Simulation summary

1. Ca2Ni3 [Immm]: r2SCAN Ca-site V_zz -2.71 ×10²¹ V/m², calcium electric field gradient (EFG) asymmetry parameter 0.56, magnitude of the Ca quadrupole coupling constant 2.68 MHz, highest nuclear quadrupole resonance frequency of calcium 0.555 MHz
2. BaScIO6 [P312]: r2SCAN O-site V_zz 13.7 ×10²¹ V/m², oxygen electric field gradient (EFG) asymmetry parameter 0.07, magnitude of the O quadrupole coupling constant 8.47 MHz, highest nuclear quadrupole resonance frequency of oxygen 2.54 MHz
3. BaSrZnAs2 [Cmc2_1]: r2SCAN+rVV10 Ba-site V_zz 9.36 ×10²¹ V/m², barium electric field gradient (EFG) asymmetry parameter 0.68, magnitude of the Ba quadrupole coupling constant 53.4 MHz, highest nuclear quadrupole resonance frequency of barium 28.7 MHz, Sr-site V_zz 3.61 ×10²¹ V/m², strontium electric field gradient (EFG) asymmetry parameter 0.10
4. NiPt8Ga2 [C2/m]: r2SCAN Ni-site V_zz 4.73 ×10²¹ V/m², magnitude of the Ni quadrupole coupling constant 18.5 MHz, highest nuclear quadrupole resonance frequency of nickel 9.44 MHz, Ga-site V_zz -5.58 ×10²¹ V/m², gallium electric field gradient (EFG) asymmetry parameter 0.42
5. Mg2Pd8Pt3 [P-1]: r2SCAN Mg-site V_zz 0.12 ×10²¹ V/m², magnesium electric field gradient (EFG) asymmetry parameter 0.83, magnitude of the Mg quadrupole coupling constant 0.570 MHz, highest nuclear quadrupole resonance frequency of magnesium 0.155 MHz
6. Ac2NiCoO6 [R-3]: r2SCAN+U Ni-site V_zz 0.31 ×10²¹ V/m², nickel electric field gradient (EFG) asymmetry parameter 0.00, magnitude of the Ni quadrupole coupling constant 1.20 MHz, highest nuclear quadrupole resonance frequency of nickel 0.598 MHz, Co-site V_zz 12.0 ×10²¹ V/m², cobalt electric field gradient (EFG) asymmetry parameter 0.00
7. Rb2Mg5P4 [Cmcm]: r2SCAN Rb-site V_zz 3.27 ×10²¹ V/m², rubidium electric field gradient (EFG) asymmetry parameter 0.34, magnitude of the Rb quadrupole coupling constant 10.6 MHz, highest nuclear quadrupole resonance frequency of rubidium 5.38 MHz
8. ZrSnTe3 [Pnma]: r2SCAN+rVV10 Zr-site V_zz -3.37 ×10²¹ V/m², zirconium electric field gradient (EFG) asymmetry parameter 0.30, magnitude of the Zr quadrupole coupling constant 14.3 MHz, highest nuclear quadrupole resonance frequency of zirconium 4.22 MHz, Sn-site V_zz -7.19 ×10²¹ V/m², tin electric field gradient (EFG) asymmetry parameter 0.67
9. Sr2LaMoO6 [P2_1/c]: r2SCAN+U Sr-site V_zz -3.90 ×10²¹ V/m², strontium electric field gradient (EFG) asymmetry parameter 0.17, magnitude of the Sr quadrupole coupling constant 28.8 MHz, highest nuclear quadrupole resonance frequency of strontium 4.79 MHz, La-site V_zz 8.84 ×10²¹ V/m², lanthanum electric field gradient (EFG) asymmetry parameter 0.57
10. Sc3Co2Ga7 [P2/m]: r2SCAN Co-site V_zz -1.04 ×10²¹ V/m², cobalt electric field gradient (EFG) asymmetry parameter 0.05, magnitude of the Co quadrupole coupling constant 10.5 MHz, highest nuclear quadrupole resonance frequency of cobalt 2.25 MHz
11. LiTlTcBr6 [P-31c]: r2SCAN+rVV10 Li-site V_zz 0.011 ×10²¹ V/m², lithium electric field gradient (EFG) asymmetry parameter 0.04, magnitude of the Li quadrupole coupling constant 0.010 MHz, highest nuclear quadrupole resonance frequency of lithium 0.005 MHz, Tl-site V_zz -4.75 ×10²¹ V/m², thallium electric field gradient (EFG) asymmetry parameter 0.03
12. ZnGa6Al12 [R-3]: r2SCAN Zn-site V_zz -1.52 ×10²¹ V/m², zinc electric field gradient (EFG) asymmetry parameter 0.00, magnitude of the Zn quadrupole coupling constant 4.47 MHz, highest nuclear quadrupole resonance frequency of zinc 1.34 MHz, Ga-site V_zz 2.52 ×10²¹ V/m², gallium electric field gradient (EFG) asymmetry parameter 0.66
13. YCo2SiP [I4mm]: r2SCAN Y-site V_zz -3.01 ×10²¹ V/m², yttrium electric field gradient (EFG) asymmetry parameter 0.00, Co-site V_zz -2.21 ×10²¹ V/m², cobalt electric field gradient (EFG) asymmetry parameter 0.15, magnitude of the Co quadrupole coupling constant 22.5 MHz, highest nuclear quadrupole resonance frequency of cobalt 4.80 MHz
14. CaScMg6 [P4/mmm]: r2SCAN Ca-site V_zz 0.51 ×10²¹ V/m², calcium electric field gradient (EFG) asymmetry parameter 0.00, magnitude of the Ca quadrupole coupling constant 0.501 MHz, highest nuclear quadrupole resonance frequency of calcium 0.107 MHz, Sc-site V_zz -0.45 ×10²¹ V/m², scandium electric field gradient (EFG) asymmetry parameter 0.00
15. RbNaBeCl4 [P2_1/m]: r2SCAN+rVV10 Rb-site V_zz -2.49 ×10²¹ V/m², rubidium electric field gradient (EFG) asymmetry parameter 0.99, magnitude of the Rb quadrupole coupling constant 8.05 MHz, highest nuclear quadrupole resonance frequency of rubidium 4.63 MHz, Na-site V_zz -0.44 ×10²¹ V/m², sodium electric field gradient (EFG) asymmetry parameter 0.73
16. Mg2Au5Zn [Pbam]: r2SCAN Mg-site V_zz 0.23 ×10²¹ V/m², magnesium electric field gradient (EFG) asymmetry parameter 0.53, magnitude of the Mg quadrupole coupling constant 1.12 MHz, highest nuclear quadrupole resonance frequency of magnesium 0.319 MHz, Zn-site V_zz 2.58 ×10²¹ V/m², zinc electric field gradient (EFG) asymmetry parameter 0.66
17. CsDyZnTe3 [Cmcm]: r2SCAN+rVV10 Cs-site V_zz 3.66 ×10²¹ V/m², cesium electric field gradient (EFG) asymmetry parameter 0.40, magnitude of the Cs quadrupole coupling constant 0.303 MHz, highest nuclear quadrupole resonance frequency of cesium 0.064 MHz, Zn-site V_zz -2.69 ×10²¹ V/m², zinc electric field gradient (EFG) asymmetry parameter 0.54
18. C10H16ClN2S4Sb [P-1]: r2SCAN+rVV10 Sb-site V_zz -19.0 ×10²¹ V/m², antimony electric field gradient (EFG) asymmetry parameter 0.16, magnitude of the Sb quadrupole coupling constant 250 MHz, highest nuclear quadrupole resonance frequency of antimony 74.5 MHz, Cl-site V_zz 11.5 ×10²¹ V/m², chlorine electric field gradient (EFG) asymmetry parameter 0.04
19. CaZnSi3O8 [P-1]: r2SCAN Ca-site V_zz 4.10 ×10²¹ V/m², calcium electric field gradient (EFG) asymmetry parameter 0.81, magnitude of the Ca quadrupole coupling constant 4.04 MHz, highest nuclear quadrupole resonance frequency of calcium 0.805 MHz, Zn-site V_zz 5.42 ×10²¹ V/m², zinc electric field gradient (EFG) asymmetry parameter 0.86
20. Ba3Bi6GeSe13 [P21/m]: r2SCAN+rVV10 Ge-site V_zz -0.62 ×10²¹ V/m², germanium electric field gradient (EFG) asymmetry parameter 0.86, magnitude of the Ge quadrupole coupling constant 2.95 MHz, highest nuclear quadrupole resonance frequency of germanium 0.462 MHz
21. C7H7ClO2S [P21/c]: r2SCAN+rVV10 S-site V_zz 17.0 ×10²¹ V/m², sulfur electric field gradient (EFG) asymmetry parameter 0.69, magnitude of the S quadrupole coupling constant 28.5 MHz, highest nuclear quadrupole resonance frequency of sulfur 15.3 MHz, Cl-site V_zz 34.8 ×10²¹ V/m², chlorine electric field gradient (EFG) asymmetry parameter 0.02
22. Hf2In [P6_3/mmc]: r2SCAN In-site V_zz 1.98 ×10²¹ V/m², indium electric field gradient (EFG) asymmetry parameter 0.00, magnitude of the In quadrupole coupling constant 37.0 MHz, highest nuclear quadrupole resonance frequency of indium 6.16 MHz
23. Y2Fe3Ni [R-3m]: r2SCAN Y-site V_zz -3.28 ×10²¹ V/m², yttrium electric field gradient (EFG) asymmetry parameter 0.00, Fe-site V_zz -4.02 ×10²¹ V/m², iron electric field gradient (EFG) asymmetry parameter 0.16, Ni-site V_zz -2.17 ×10²¹ V/m², nickel electric field gradient (EFG) asymmetry parameter 0.00
24. Cu2AgAu2 [P4/mbm]: r2SCAN Cu-site V_zz -1.89 ×10²¹ V/m², copper electric field gradient (EFG) asymmetry parameter 0.61, magnitude of the Cu quadrupole coupling constant 10.1 MHz, highest nuclear quadrupole resonance frequency of copper 5.34 MHz, Ag-site V_zz 3.35 ×10²¹ V/m², silver electric field gradient (EFG) asymmetry parameter 0.00
25. Cu3(TeO3)Cl3 [P-1]: r2SCAN+U Te-site V_zz -44.4 ×10²¹ V/m², tellurium electric field gradient (EFG) asymmetry parameter 0.04